orthorhombic Mg2RhIn2 (Ibam) was studied in r2SCAN (remark: elastically unstable), where its single-crystal elastic constant C11 equals 69.2 GPa, its single-crystal elastic constant C12 equals 51.5 GPa, its single-crystal elastic constant C13 equals 33.8 GPa, its single-crystal elastic constant C22 equals 103 GPa, its single-crystal elastic constant C23 equals 40.7 GPa and its single-crystal elastic constant C33 equals 77.4 GPa.
Within r2SCAN, tetragonal Sc5PdGa2 (I4/mcm) is found to have a Sc 3d PDOS at EF (states/eV/Sc atom) of 0.86, a Pd 4d PDOS at EF (states/eV/Pd atom) of 0.11, a Ga 4s PDOS at EF (states/eV/Ga atom) of 0.012 and a Ga 4p PDOS at EF (states/eV/Ga atom) of 0.15.
Within HSE06+SOC, electrons in Bi12SnO20 (I23) is found to have a S at carrier concentration 1e+18 cm⁻³ and T = 300 K of -539 μV/K, a S at carrier concentration 1e+19 cm⁻³ and T = 300 K of -342 μV/K, a S at carrier concentration 1e+20 cm⁻³ and T = 300 K of -160 μV/K and a S at carrier concentration 1e+21 cm⁻³ and T = 300 K of -43 μV/K.
Within r2SCAN, the (11-20) hexagonal PrMgPt surface (P-62m) (top layer Mg, then 2 Pr and, on the other side, top layer 2 Mg, then 3 Pt) is found to have a surface energy γ̄ (mean of top and bottom surfaces) of 0.99 J m-2 and a mean tensile surface stress τ (in-plane average) of 1.0 N/m.
Within r2SCAN, recoil-free γ-ray resonance absorption by antimony-121 in orthorhombic CaRh5Sb2 (Immm) is found to have a Sb Mössbauer shift δ (w.r.t. InSb) of 2.33 mm/s, a Sb quadrupole coupling constant of -5.49 mm/s, an EFG Vzz (Sb) of 12.5 ×10²¹ V/m² and an antimony electric field gradient (EFG) asymmetry parameter of 0.65.
Within r2SCAN, trigonal HfNb2C3 (P-3m1) (remark: without LO-TO splitting) is found to have an ω_max(Γ) of 638 cm-1.
TiNi2Al3 (P4/mmm) was studied in r2SCAN, where its modulus of rigidity (G) equals 85.9 GPa, its elastic modulus equals 217 GPa, its Poisson ratio equals 0.26, its density equals 5.18 g/cm3 and its bulk modulus equals 150 GPa.
rhombohedral Ga3Al2P2Sb3 (R3m) ([11-20]–[1-100] shear strain: +4.5%) was studied in PBEsol, where its lowest zone-centre optic mode frequency (negative when imaginary) equals 34.14 cm-1.
Electrons in the conduction band of matlockite-type BaHCl was studied in r2SCAN+SOC, where its S at carrier concentration 1e+18 cm⁻³ and T = 900 K equals -563 μV/K, its S at carrier concentration 1e+19 cm⁻³ and T = 900 K equals -366 μV/K and its S at carrier concentration 1e+20 cm⁻³ and T = 900 K equals -179 μV/K.
Within r2SCAN, tetragonal TaVFe4Ga2 (I4/mmm) is found to have a lowest zone-centre optic mode frequency (negative when imaginary) of 128.1 cm-1.
Sr2PaP3 (C2/m) was studied in r2SCAN+rVV10, where its ΔHf equals -1.45 eV atom⁻¹.
Within r2SCAN, MgZnPdF6 (P-31c) is found to have a B0 of 98 GPa.